[r²SCAN+rVV10] Sc3Bi2Te in C2/m, No. 12: electric field gradient V_zz at Te = -0.66 ×10²¹ V/m², Te quadrupolar asymmetry parameter η_Q = 0.01
[r²SCAN with HSE06 band edges] coesite (silicon(IV) oxide) in C2/c, No. 15, P atom occupying a Si lattice site, at (0.22, 0.41, 0.46), Wyckoff 8f, defect E_form minimized over allowed chemical potentials: formation energy (E_F = E_g/2) = 0.42 eV